First-principles data

[r2SCAN+U+rVV10] CuOsBr6 (C2/m): Cu-site μ_spin magnitude (incl. SOC) = 0.46 μB, Os-site μ_spin magnitude (incl. SOC) = 1.04 μB
[r2SCAN meta-GGA] In₃Ti₂Hf₄ (C2/m): Ti-site μ_spin magnitude (incl. SOC) = 0.69 μB
[r2SCAN+rVV10] Zr3VTe8 (C2/m): V-site μ_spin magnitude (incl. SOC) = 1.94 μB, total spin moment (SOC included) = 1.89 μB per formula unit
[r2SCAN meta-GGA] Pt₂Pd₆Mn (C2/m): Mn-site μ_spin magnitude (incl. SOC) = 4.09 μB
[r2SCAN meta-GGA] CuCmOS (P4/nmm): size of the spin moment μ_S per curium atom with spin-orbit interaction included = 6.14 μB
[r2SCAN meta-GGA] RuRhBiO₆ (P4₂nm): Ru-site μ_spin magnitude (incl. SOC) = 1.03 μB
[r2SCAN meta-GGA] FeMnW (Imma): Fe-site μ_spin magnitude (incl. SOC) = 2.12 μB
[r2SCAN meta-GGA] GaNiIO₆ (P3̄1c): Ni-site μ_spin magnitude (incl. SOC) = 1.70 μB
[r2SCAN meta-GGA] Rb2Pt3US6 (Fmmm): U-site μ_spin magnitude (incl. SOC) = 1.76 μB, total spin moment (SOC included) = 1.88 μB per formula unit
[r2SCAN meta-GGA] Ir₂RhCo₂ (P3̄m1): Co-site μ_spin magnitude (incl. SOC) = 2.01 μB, Rh-site μ_spin magnitude (incl. SOC) = 0.27 μB, total spin moment (SOC included) = 3.67 μB per formula unit
[r2SCAN+rVV10] K2BiNpS4 (P2/m): Np-site μ_spin magnitude (incl. SOC) = 3.51 μB
[r2SCAN+rVV10] Np₂Rb₃CsTe₆ (C2/m): Np-site μ_spin magnitude (incl. SOC) = 3.26 μB, Te-site μ_spin magnitude (incl. SOC) = 0.13 μB
[r2SCAN meta-GGA] Sn₄Ti₆Sc (R3̄m): Ti-site μ_spin magnitude (incl. SOC) = 0.86 μB, total spin moment (SOC included) = 6.38 μB per formula unit
[r2SCAN meta-GGA] U₂LaLi₃Se₆ (C2/m): U-site μ_spin magnitude (incl. SOC) = 2.50 μB, total spin moment (SOC included) = 5.78 μB per formula unit
[r2SCAN meta-GGA] NpMnSe₃ (Cmcm): Mn-site μ_spin magnitude (incl. SOC) = 4.23 μB, Np-site μ_spin magnitude (incl. SOC) = 3.16 μB, total spin moment (SOC included) = 7.88 μB per formula unit
[r2SCAN meta-GGA] Np₂SrF₁₁ (Ibam): Np-site μ_spin magnitude (incl. SOC) = 2.02 μB, total spin moment (SOC included) = 4.73 μB per formula unit